First-principles data

We ran DFT (r2SCAN) on the 99Ru Mössbauer spectrum of BaMgRuIn2 [P4/mmm] and found that its δIS (Ru, rel. to Ru metal) is -0.42 mm/s and its Ru quadrupole coupling constant is 0.03 mm/s. We ran DFT (r2SCAN) on the 99Ru Mössbauer spectrum of ScTi2Ru [Immm, orthorhombic] and found that its δIS (Ru, rel. to Ru metal) is 0.14 mm/s, its Ru quadrupole coupling constant is 0.51 mm/s, its Vzz(Ru) is 6.52 ×10²¹ V/m² and its (Vxx − Vyy)/Vzz at the Ru site is 0.17. We ran DFT (r2SCAN) on the 99Ru Mössbauer spectrum of La3RuIn [P-1] and found that its δIS (Ru, rel. to Ru metal) is -0.05 mm/s, its Ru quadrupole coupling constant is -1.36 mm/s and its (Vxx − Vyy)/Vzz at the Ru site is 0.75.